With r2SCAN+rVV10, we obtain for Li16V3S11 (R-3m) a unit cell volume (hexagonal axes, 90 atoms) of 1353 Å³. With DFT-PBEsol, we obtain for monoclinic Ge₂SnSiO₈ (Pm, monoclinic) a unit cell volume of 116.2 Å³ and a number of formula units Z of 1. Calculations on tetragonal Ca₅PdAg₄ (P4/mmm, tetragonal) with DFT-r2SCAN yield a unit cell volume (10 atoms) of 243.0 Å³. With DFT-r2SCAN, we obtain for tetragonal BaCu₂O₂ (I4₁/amd, tetragonal) a unit cell volume (20 atoms) of 329.2 Å³. Calculations on trigonal ZrTa₂Tc₃ (P-3m1, trigonal) with DFT-r2SCAN yield a unit cell volume of 98.52 Å³ and a number of atoms in the cell of 6. Calculations on orthorhombic Cs₂CuCl₄ (cesium tetrachlorocuprate(II)) (Pnma, orthorhombic) with LAK yield a unit cell volume of 912.2 Å³ and a number of formula units Z of 4. Calculations on TlBePS4 (I-4) with r2SCAN+rVV10 yield a unit cell volume of 313.2 Å³ and a number of atoms in the cell of 14. Calculations on BSe (F-43m) with r2SCAN+rVV10 yield a unit cell volume (8 atoms) of 120.3 Å³ and a volume per atom of 15.04 Å³. With SevenNet-0 (machine-learned potential), we obtain for tetragonal KLaTi₂O₆ (P4/mmm, tetragonal) a unit cell volume of 122.2 Å³, a number of atoms in the cell of 10 and a volume per atom of 12.22 Å³. With DFT-r2SCAN, we obtain for triclinic Y₄Ge (P-1, triclinic) a unit cell volume (70 atoms) of 2031 Å³. Calculations on tetragonal Ba₂ZnCu (P4/mmm, tetragonal) with MS1 yield a unit cell volume (Z = 1) of 129.7 Å³. With PET-OMAD-S (machine-learned potential), we obtain for cubic Zn₃Sb₂ (trizinc diantimonide) (Pn-3m, cubic) a unit cell volume (10 atoms) of 245.1 Å³ and a volume per atom of 24.51 Å³. With r2SCAN+rVV10, we obtain for trigonal Rb₂CuRhCl₆ (P-3m1, trigonal) a unit cell volume (Z = 1) of 241.1 Å³. Calculations on tetragonal WRh₂ (I4/mmm, tetragonal) with TM yield a unit cell volume (Z = 2) of 86.64 Å³ and a volume per atom of 14.44 Å³. With r2SCAN+D3(BJ), we obtain for Ba4Hf3O10 (I4/mmm) a unit cell volume of 521.6 Å³ and a number of formula units Z of 2. With DFT-r2SCAN, we obtain for NaCl (table salt) a unit cell volume (Z = 4) of 173.6 Å³.